Within r2SCAN, CrRh₅Ir₂ (I4/mmm, No. 139) is found to have a total magnetic moment of 1.6 μB per formula unit.
CdNiFe₄O₈ (R3m, No. 160) was studied in r2SCAN+U, where its magnetic moment equals 12.00 μB/formula unit.
KBi₂ (P6₃/mmc, No. 194) was studied in PBE, where its magnetic moment equals 0.00 μB/formula unit.
wurtzite carborundum was studied in r2SCAN, where its net magnetic moment equals 0.00 μB/formula unit.
Within r2SCANh, BaLu2ZnO5 (Imm2) is found to have a total spin moment of 0.00 μB per formula unit.
Within N12, Co₃PdNi₆ (P2₁/m, No. 11) (remark: another spin order may be lower) is found to have a net magnetic moment of 8.7 μB per formula unit.
Fe₂CoCu (Pmmm, No. 47) was studied in PBE (remark: another spin order may be lower), where its net moment equals 6.34 μB/formula unit.
Within PBE, Hf₂FeCoAs₂ (I4̄2d, No. 122) is found to have a total spin moment per formula unit of 0.98 μB.
Within r2SCAN+rVV10, K₂Pb₂O₃ (I2₁3, No. 199) is found to have a magnetic moment per formula unit of 0.00 μB.
Within r2SCAN+rVV10, CsHgBr₃ (P3₁21, No. 152) is found to have a net moment per formula unit of 0.00 μB.
trimanganese tellurate (Mn₃TeO₆) (R3̄, No. 148) was studied in HSE06, where its total magnetic moment per formula unit equals 0.00 μB.
CrB-type manganese monoboride was studied in HSE06, where its total spin moment equals 2.64 μB per formula unit.
Within r2SCAN, Ti₂CH₃ (P3̄m1, No. 164) is found to have a net magnetic moment of 0.00 μB per formula unit.
Within r2SCAN, LaPdGe (P63/mmc) is found to have a total magnetic moment of 0.00 μB per formula unit.
Within PBEsol, Ta₂Cr₃Si (P6₃/mmc, No. 194) is found to have a magnetic moment per formula unit of 0.00 μB.
Within r2SCAN+rVV10, indium(II) telluride (InTe) (P6̄m2, No. 187) is found to have a magnetic moment per formula unit of 0.00 μB.
Within r2SCAN+rVV10, K₂BaTe (I4/mmm, No. 139) is found to have a magnetic moment of 0.00 μB per formula unit.
Within r2SCAN, SrCrBi (P4/nmm, No. 129) is found to have a total magnetic moment of 0.00 μB per formula unit.
Within PBEsol, Ni₆FeCo₅ (Immm, No. 71) (remark: another spin order may be lower) is found to have a total spin moment of 14.89 μB per formula unit.
Within r2SCAN+rVV10, Ag16PtIn15Te24Se8 (P1) is found to have a total magnetic moment per formula unit of 0.00 μB.
CoAu₂AgSn₄ (P2/m, No. 10) was studied in LDA, where its magnetic moment equals 0.00 μB per formula unit.
ZrSn2S6 (P-31m) was studied in r2SCAN+rVV10, where its total magnetic moment per formula unit equals 0.00 μB.
Mg₃Al₂C₂S₂ (P3̄m1, No. 164) was studied in r2SCAN+rVV10, where its total magnetic moment equals 0.00 μB per formula unit.
L12 MnZn₃ was studied in LDA+SOC (remark: not the ground state), where its total magnetic moment per formula unit equals 2.30 μB.
BaCd₂₆OS₂₆ (Fm3̄m, No. 225) was studied in r2SCANh, where its magnetic moment equals 0.00 μB per formula unit.
PdAuPbP2 (Cmcm) was studied in r2SCAN, where its magnetic moment per formula unit equals 0.00 μB.
Within r2SCAN, RhP3 (R-3c) is found to have a total magnetization per formula unit of 0.00 μB.
Y2HgS4 (I-4m2) was studied in r2SCAN+rVV10, where its total spin moment equals 0.00 μB/formula unit.
Sc₃O₃(AsO₄) (R3m, No. 160) was studied in r2SCAN, where its total magnetization per formula unit equals 0.00 μB.
GdLaNi7 (R-3m) was studied in PBE+U (remark: another spin order may be lower), where its magnetic moment per formula unit equals 5.90 μB.
Within r2SCAN, niobium monoarsenide (NbAs) (I4₁md, No. 109) is found to have a net moment of 0.00 μB/formula unit.
tetraboron carbide (B₄C) (Cm, No. 8) was studied in r2SCAN, where its net magnetic moment equals 0.00 μB per formula unit.